Computed values

With r2SCAN meta-GGA, we obtain for CrV [Fd-3m] a net moment of 0.0 μB per atom. Calculations on AlH6Tb [R-3] with r2SCAN meta-GGA (remark: 4f moments left out) yield a net moment of 0.0 μB per atom. Calculations on CdGaLiS8Se2Zn7 [P21] with r2SCAN meta-GGA yield a net moment of 0.0 μB per atom. With r2SCAN meta-GGA, we obtain for CoIr9Rh2 [P4/mmm] a net moment of 0.0 μB per atom.